Computed values

Formula  Method  Electron barrier from the lower sheet into the upper [eV]
ZrSe3 on GaS  r2SCAN+rVV10 with HSE06 band edges  -1.033
WSeTe on PtTe2  r2SCAN+rVV10 with HSE06 band edges  0.645
ZnPS3/SnSb2Te4 van der Waals heterostructure  r2SCAN+rVV10 with HSE06 band edges  1.078
HfNI/HfNCl van der Waals heterostructure  r2SCAN+rVV10 with HSE06 band edges  0.274